trigonal In₂NbTi₃ (space group P3̄m1, No. 164)
functional: r²SCAN
field gradient Vzz (Nb): -1.50 ×10²¹ V/m²
field gradient's asymmetry (Nb): 0.00
quadrupole coupling size (Nb): 11.6 MHz
highest NQR line (Nb): 1.93 MHz
field gradient Vzz (In): 2.49 ×10²¹ V/m²
field gradient's asymmetry (In): 0.00

orthorhombic PrKF₄ (space group Pnma, No. 62), (001) surface, terminated by K over F, from the bulk band edges
functional: r²SCAN
remark: 4f levels left out
surface electron affinity: -1.0 eV

orthorhombic Zn₃Pd₄Hf (space group Pmma, No. 51)
functional: r²SCAN
wavelength (dip in reflectance): 520 nm
reflectance (dip in reflectance): 43 %

Li2TiSiO5 (space group P4/nmm)
functional: r²SCAN
distance to the next valence band: 0.62 eV